Within r2SCAN, orthorhombic PdSc2Si3 in Fmmm is found to have a mean net atomic charge of Sc from Bader analysis of 1.60 e, a mean net atomic charge of Pd from Bader analysis of -1.56 e and a mean net atomic charge of Si from Bader analysis of -0.55 e. CuSn2 in I4/mcm was studied in r2SCAN, where its mean net atomic charge of Cu from Bader analysis equals -0.18 e and its mean net atomic charge of Sn from Bader analysis equals 0.09 e. Within r²SCAN+U, type-d potassium copper fluoride is found to have a mean net atomic charge of K from Bader analysis of 0.90 e, a mean net atomic charge of Cu from Bader analysis of 1.43 e and a mean net atomic charge of F from Bader analysis of -0.78 e. Ba3Ni2Zn4 in C2/m was studied in r2SCAN, where its mean net atomic charge of Ba from Bader analysis equals 1.09 e, its mean net atomic charge of Ni from Bader analysis equals -0.72 e and its mean net atomic charge of Zn from Bader analysis equals -0.46 e.